[r2SCAN+D3(BJ)-ATM] LaLuCu2O2Te2 (P4mm): ε_s = 19.8
[r2SCAN meta-GGA] Rb2Li14Pb3O14 (Immm): ε_s = 11.0
[r2SCAN and r2SCAN+rVV10] SrPo (Fm-3m): ε_s = 11.0
[r2SCAN+U, with HSE06's ε∞] MnTaNbO6 (P2_12_12): ε_s = 20.7
[r2SCAN meta-GGA] TmCuS2 (Pnma): ε_s = 14.2
[r2SCAN meta-GGA] BaMg3S4 (P6_3/mmc): ε_s = 16.0
[r2SCAN meta-GGA] AlAsO4 (I-4): ε_s = 4.0
[r2SCAN and r2SCAN+rVV10] InGaSe3 (Cmc21): ε_s = 12.2
[r2SCAN+U and HSE06] Cr3Ti4(PO4)6 (P-1): ε_s = 8.7
[r2SCAN+U, with HSE06's ε∞] Na8SrCaFe6(PO4)8 (P-1): ε_s = 10.6
[PBEsol+U] SrRuO3 (Cm): ε_s = 33.3
[r2SCAN meta-GGA] pyrochlore In2Ge2O7: ε_s = 19.8
[r2SCAN+U, with HSE06's ε∞] ZnNiFe4O8 (F-43m): ε_s = 15.5; vs observed: Ni0.5Zn0.5Fe2O4 (alloy, Fd-3m): static permittivity = 10.6 (ceramic, microwave frequency)
[DFT (PBEsol)] zinc-blende ZnTe, under +6.75% shear between [001] and [110] (remark: doubtful): ε_s = 11.7; vs observed: unstrained ZnTe (F-43m): static permittivity = 9.7
[PBEsol+U] CuSbTeO6 (P-31c): ε_s = 16.1
[r2SCAN meta-GGA] CaHfO3 (R-3): ε_s = 13.0
[r2SCAN meta-GGA] K2Te2O5 (P21/c): ε_s = 13.1
[r2SCAN+U and HSE06] spinel ZnFe2O4 (Fd-3m): ε_s = 15.2; vs observed: ZnFe2O4 (α): static permittivity = 43
[DFT (PBEsol)] Li2Mg2TlGaO6 (C2), biaxially strained by -0.75% in the (001) plane: ε_s = 20.1
[r2SCAN+rVV10] altaite (PbTe): ε_s = 275.0; vs observed: static permittivity = 414 (298 K)
[r2SCAN meta-GGA] Ca2LaAgF8 (I4/mmm): ε_s = 8.3
[DFT (PBEsol)] MgHgZn2Te4 (I-4) (remark: doubtful): ε_s = 12.7
[r2SCAN meta-GGA] KErP2S7 (P2_1/c): ε_s = 8.5
[r2SCAN meta-GGA] Li2WO4-I: ε_s = 5.0; vs observed: static permittivity = 5.5 (rhombohedral, ceramic, microwave frequency)
[DFT (PBEsol)] NaAl2S3I (Cm): ε_s = 7.2
[r2SCAN and r2SCAN+rVV10] bismuthinite (Bi2S3) (Pnma): ε_s = 65.8; vs observed: static permittivity = 100 (single crystal)
[r2SCAN+U and HSE06] MgMnF4 (P2_1/c): ε_s = 6.5
[DFT (PBEsol)] α-UH2O4, (100) in-plane biaxial strain of +3%, no out-of-plane cell relaxation: ε_s = 10.5
[r2SCAN+U and HSE06] NiSnTeO6 (P-31c): ε_s = 11.2
[r2SCAN and r2SCAN+rVV10] Ba2HfSeS3 (Immm): ε_s = 42.6
[r2SCAN meta-GGA] NaTaF6 (P4_2/mcm): ε_s = 11.2
[r2SCAN+U and HSE06] Ba4CaMn2MoO12 (R3m): ε_s = 22.2